ordered Ta0.5Nb0.5W0.5Mo0.5 in #99 by PBEsol → unit cell volume 65.54 Å³, number of atoms in the cell 4
Ag7P in #225 by PBEsol → cell volume V (Z = 4) 527.6 Å³
Li2TiI6 in P-31m by rev-vdW-DF2 → cell volume (Z = 1) 288.1 Å³
Ge3S4Te2 in #156 by vdW-DF3-opt2 → unit cell volume (9 atoms) 198.1 Å³
RhCu in #187 by PBE → unit cell volume (2 atoms) 26.93 Å³
ordered AlP0.25As0.5Sb0.25 in #160 by GFN1-xTB (tight binding) → unit-cell volume (hexagonal axes) 537.7 Å³, number of atoms in the cell 24, volume per atom 22.40 Å³
NaCl-type radium oxide by HSE06 → unit cell volume 186.4 Å³, number of atoms in the cell 8
FePt4Zn in P4/mmm by r2SCAN → conventional cell volume (Z = 1) 86.74 Å³, volume per atom 14.46 Å³
VP2O7 in #4 by r²SCAN+U → cell volume V 251.4 Å³, number of formula units Z 2
Li2CdSiSe4 in I-4 by MACE-MPA-0 (machine-learned potential) → unit cell volume 400.6 Å³, number of atoms in the cell 16, volume per atom 25.04 Å³
W2MoS8O in #65 by PET-OMAD-S (machine-learned potential) → unit cell volume 620.8 Å³, number of atoms in the cell 24
2H-vanadium ditelluride by rev-vdW-DF2 → cell volume (Z = 2) 150.8 Å³